[r2SCAN meta-GGA] Fe12Pt3Co [P4/mmm, no. 123]: total magnetic moment per atom = 2.31 Bohr magnetons per atom
[r2SCAN+U+rVV10] V2FrBr6 [C2/m, no. 12]: total magnetic moment per atom = 0.56 Bohr magnetons per atom
[r2SCAN meta-GGA] B2 MnNi [Pm-3m]: total magnetic moment per atom = 2.40 Bohr magnetons per atom
[r2SCAN meta-GGA] ZnCdRh4Te2 [I4/mmm, no. 139]: total magnetic moment per atom = 0.00 Bohr magnetons per atom
[r2SCAN+U] Cu3Mg3(AsO4)4 [P21/c]: total magnetic moment per atom = 0.04 Bohr magnetons per atom
[r2SCAN meta-GGA] VPt6In [P4/mmm]: total magnetic moment per atom = 0.00 Bohr magnetons per atom
[r2SCAN+SOC] Heusler MnCo2Sb, under 6 GPa pressure: total magnetic moment per atom = 1.50 Bohr magnetons per atom
[r2SCAN+U] RhNiNa2O4 [P2/m, no. 10]: total magnetic moment per atom = 0.12 Bohr magnetons per atom
[r2SCAN meta-GGA] Co3SrP2 [C2/m, no. 12]: total magnetic moment per atom = 0.03 Bohr magnetons per atom
[r2SCAN meta-GGA] Y2ScSi2 [P4/mbm]: total magnetic moment per atom = 0.12 Bohr magnetons per atom
[HSE06 hybrid DFT] U4Te3O4 [I4/mmm, no. 139], ε_[001] = +4.5%, uniaxial: total magnetic moment per atom = 0.91 Bohr magnetons per atom
[r2SCAN+U+rVV10] MnTl3Cl5 [I4/mcm, no. 140]: total magnetic moment per atom = 0.00 Bohr magnetons per atom
[r2SCAN meta-GGA] Rh4RuCr3 [I4/mmm, no. 139]: total magnetic moment per atom = 0.00 Bohr magnetons per atom
[r2SCAN meta-GGA] Ta6Mo5Fe [Immm] (remark: the magnetic order is undecided): total magnetic moment per atom = 0.00 Bohr magnetons per atom
[r2SCAN+rVV10] Ti5Sr4K2O14Cl2 [Fmm2, no. 42]: total magnetic moment per atom = 0.00 Bohr magnetons per atom
[r2SCAN meta-GGA] Sn2CoLa6S14 [P3, no. 143]: total magnetic moment per atom = 0.13 Bohr magnetons per atom
[r2SCAN meta-GGA] In4IrY5 [P4/mmm, no. 123]: total magnetic moment per atom = 0.02 Bohr magnetons per atom
[r2SCAN+rVV10] Er2NiRhAs2 [P-6m2] (remark: 4f moments left out): total magnetic moment per atom = 0.00 Bohr magnetons per atom
[r2SCAN meta-GGA] Ga2Ag3Dy [P6/mmm, no. 191]: total magnetic moment per atom = 0.79 Bohr magnetons per atom
[r2SCAN meta-GGA] Al6Fe6Ti [Immm, no. 71]: total magnetic moment per atom = 0.92 Bohr magnetons per atom
[DFT (PBEsol)] Ni3PtRu2Co [Imm2, no. 44]: total magnetic moment per atom = 0.23 Bohr magnetons per atom
[r2SCAN+rVV10] NpCl3 [P63/m, no. 176]: total magnetic moment per atom = 0.00 Bohr magnetons per atom
[r2SCAN meta-GGA] Ti5O [C2/c, no. 15]: total magnetic moment per atom = 0.00 Bohr magnetons per atom
[r2SCAN meta-GGA] ZnIrBa2O6 [Fm-3m, no. 225], (001)-plane biaxial strain: +2%, cell clamped out of plane (remark: not the ground state): total magnetic moment per atom = 0.30 Bohr magnetons per atom
[r2SCAN+U] K2NiF4-type NiLa2O4: total magnetic moment per atom = 0.00 Bohr magnetons per atom
[r2SCAN+U] Li6Ni3Fe5CrO15 [P-1]: total magnetic moment per atom = 0.73 Bohr magnetons per atom
[r2SCAN meta-GGA] Cu4MnSc5 [P4/mmm, no. 123]: total magnetic moment per atom = 0.00 Bohr magnetons per atom
[r2SCAN meta-GGA] YV2Ga4 [I4/mmm]: total magnetic moment per atom = 0.00 Bohr magnetons per atom
[DFT-LDA] RhLi3O4 [Cmmm, no. 65], biaxial ε∥ = +1%, (010) plane: total magnetic moment per atom = 0.00 Bohr magnetons per atom
[r2SCAN meta-GGA] antiperovskite AlCe3N: total magnetic moment per atom = 0.54 Bohr magnetons per atom
[r2SCAN meta-GGA] InB3O6 [C2, no. 5]: total magnetic moment per atom = 0.00 Bohr magnetons per atom
[r2SCAN meta-GGA] Zr2KN3 [R3m, no. 160]: total magnetic moment per atom = 0.00 Bohr magnetons per atom